- Hf$_3$Zr$_3$Mo$_4$N$_6$S$_8$Br$_4$F$_2$ (R3, no. 146): DFT-r2SCAN shear modulus μ 19 GPa, Young modulus 48 GPa
- MgMnB$_{14}$ (Imma, no. 74): DFT-r2SCAN per-atom electron population of the occupied Mn(3d) states 5.5, mean energy of the filled manganese 3d states measured from the valence band edge -3.28 eV, per-atom electron population of the occupied B(2p) states 2.5, mean energy of the filled boron 2p states measured from the valence band edge -5.97 eV
- CaPd$_6$Au$_2$ (P4$_2$/mnm, no. 136): DFT-r2SCAN DOS at the Fermi level 0.77 per eV per atom
- C$_{16}$H$_{19}$OP (P2$_1$, no. 4): r2SCAN+rVV10 per-atom electron population of the occupied C(2p) states 3.0, mean energy of the filled carbon 2p states measured from the valence band edge -3.78 eV, per-atom electron population of the occupied H(1s) states 0.7, mean energy of the filled hydrogen 1s states measured from the valence band edge -4.82 eV, per-atom electron population of the occupied P(3p) states 1.9, mean energy of the filled phosphorus 3p states measured from the valence band edge -4.39 eV
- GaAl$_2$P$_2$As (I-4m2, no. 119): DFT-PBEsol m$_h$* (harmonic average over directions) 0.257 m0, modulus of rigidity (Hill average) 45.54 GPa, aggregate Young's modulus Y (VRH) 115.0 GPa, C$_{11}$ 150.7 GPa, C$_{12}$ 31.73 GPa
- Zn2SnO4 (Cmmm), F on O's site, site 4j at 0 0.28 0.5: r2SCAN with HSE06 band edges (+/0) charge transition level above the VBM 2.47 eV, (+/0) charge transition level below the CBM 0.01 eV
- USbO$_5$ (C2/c, no. 15): r2SCAN+U OER overpotential 0.62 V, ΔG_O* − ΔG_OH* 1.85 eV, ΔG(*OH) 0.68 eV, abs(ΔG_O* − ΔG_OH* − 1.6 eV) 0.25 eV
- Sr$_3$Al$_2$MoO$_9$ (P-3m1, no. 164), holes: r2SCAN + SOC absolute Seebeck coefficient S(T = 900 K) at doping level N = 1e+18 cm⁻³ 830 μV/K, absolute Seebeck coefficient S(T = 900 K) at doping level N = 1e+19 cm⁻³ 632 μV/K, absolute Seebeck coefficient S(T = 900 K) at doping level N = 1e+20 cm⁻³ 435 μV/K, absolute Seebeck coefficient S(T = 900 K) at doping level N = 1e+21 cm⁻³ 246 μV/K
- Mg$_6$RhAg$_3$ (P2$_1$/m, no. 11): DFT-r2SCAN atomic volume 17.9 Å³/atom
- Zr$_2$TiInN (P4/mmm, no. 123): DFT-r2SCAN real dielectric function ε$_1$(633 nm) 8.2, imaginary part of the relative permittivity at 633 nm 22
- SrHfO$_3$(010) (Pnma) with a NiAl(110) (Pm-3m) overlayer, lattice match 3: r2SCAN+rVV10 (remark: this method failed a lab check: work of separation) work of separation 1.47 J m-2
- corundum (Al$_2$O$_3$), carbon–oxygen defect pair (C$_{Al}$–O$_{i}$): PBE0 (remark: some electrons of C_Al–O_i(-5) may be the host's own; C_Al–O_i(-5) may not be converged) (3-/5-) charge transition level above the VBM 7.78 eV
- Y$_2$TeSe (R3m, no. 160): r2SCAN+rVV10 plasma frequency ω$_p$ 1.02 eV, r.m.s. Fermi speed 3.47 ×10⁵ m/s, ρλ 172 ×10⁻¹⁶ Ω m², lowest plasma frequency ω$_p$ 0.88 eV, ω$_p$,max 1.09 eV, resistivity × MFP along the best axis 156 ×10⁻¹⁶ Ω m²
- Ge in place of Si at the interface of ZrSi(001) on Si(111), 1.95×10¹⁴ per cm²: DFT-r2SCAN (remark: an idealized interface; this method failed its lab check) barrier height for electrons (Φ$_B$,n) 0.16 eV, p-type Schottky barrier height 0.62 eV
- PuPt2Si2 (P4/nmm), +1.5% biaxial strain in the (001) plane, other dimensions held: DFT-r2SCAN (remark: not the ground state) density of states within about 0.2 eV of the Fermi energy 0.672 states/eV per atom, spin polarization near E$_F$ 37.49 %, maximum spin magnetic moment on a single atom 5.002 Bohr magnetons, energy relative to the unstrained structure 7.615 meV atom⁻¹, average in-plane normal stress (+ tensile, − compressive) 4.533 GPa
- C$_{18}$H$_{14}$F$_4$N$_2$O$_2$ (P-1, no. 2): r2SCAN+rVV10 conduction-band density-of-states effective mass 6.6 m0, effective DOS N$_c$ (T = 300 K) 4.2e+20 cm⁻³, energy of the next conduction band above the lowest one 0.20 eV, effective mass of holes 15 m0, density-of-states mass m$_d$* for holes 13 m0, 300 K effective density of valence-band states N$_V$ 1.1e+21 cm⁻³
- Mn2P2S7 (C2), at 300 K: DFT-r2SCAN κ$_L$ 2.2 W/(m K), κ$_{lat}$ without phonon-isotope scattering 2.2 W/(m K), κ$_L$ at 100 nm grain size 1.5 W/(m K), lattice thermal diffusivity 1.4 mm²/s, C$_V$ 1.56 MJ/(m³ K), mode-heat-capacity-weighted average anharmonic linewidth as a percentage of frequency 2.2
- Ca6Pt5Ag (Cmmm), (010) surface, 22.0 Å film: DFT-HSE06 (remark: doubtful: it includes the strain energy of another functional's geometry) surface energy γ 0.75 J m-2
- PNO$_2$F$_6$ (C2/m, no. 12), 3 GPa: rVV10 minimum optical phonon frequency ω$_{min}$ at the Γ point (imaginary modes negative) 50.59 cm^-1
- C$_6$H$_5$Cu$_2$N$_5$ (P2$_1$/c, no. 14), copper vacancy (V$_{Cu}$), 4e site (0.02, 0.07, 0.09), in equilibrium with the decomposition products of the host: r2SCAN+rVV10 with HSE06 band edges defect formation energy at the valence band maximum (q = -1) 2.71 eV
- TaCoRuIr (Pmmm, no. 47): DFT-r2SCAN bulk elastic modulus 270 GPa
- SrAu$_2$Si (Cmcm, no. 63): DFT-r2SCAN real dielectric function ε$_1$(633 nm) -0.05, imaginary part of the relative permittivity at 633 nm 14
- CaCu5In (I-4m2): DFT-r2SCAN modulus of the indium nuclear quadrupole coupling e²Qq/h 58.6 MHz, highest-frequency In NQR line 9.77 MHz
- Y$_2$SnSe$_4$ (C2/m, no. 12): DFT (LDA) elastic-constant Debye temperature T$_D$ 226.5 K
- ZrOsTe (F-43m, no. 216): DFT-HSE06 theoretical VBM–CBM gap 0.87 eV
- Mg$_2$CrPd$_5$ (Pbam, no. 55): DFT-r2SCAN total magnetic moment per atom 0.00 μB/atom
- V$_4$Ni (C2/m, no. 12): DFT-r2SCAN average Ni-site bond length (14 nearest neighbors) 2.708 Å
- wurtzite MgTe (P63mc): DD-RSH-CAM theoretical VBM–CBM gap 3.65 eV; vs measured: band gap 3.49 eV (β, wurtzite, direct)
- a-ZrO$_2$, platinum on the zirconium site (Pt$_{Zr}$), average over sites: DFT-HSE06 (remark: this method failed its lab check; a learned potential made the glass) effective on-site correlation energy U at charge 0 1.72 eV, effective on-site correlation energy U at charge -1 -0.17 eV, effective on-site correlation energy U at charge -2 1.95 eV, effective on-site correlation energy U at charge -3 -0.85 eV
- TaNb$_6$Pd (I4/mmm, no. 139): DFT-r2SCAN bulk resistivity times mean free path along the axis where the product is largest 16.6 ×10⁻¹⁶ Ω m²
- Rh$_5$Zn$_4$Si (P4/mmm, no. 123): DFT-r2SCAN DOS at the Fermi level 0.31 per eV per atom
- Al$_3$BC$_3$ (301) surface (Imm2, no. 44): DFT-r2SCAN (remark: perhaps lowered by a distortion) surface energy γ 1.32 J m-2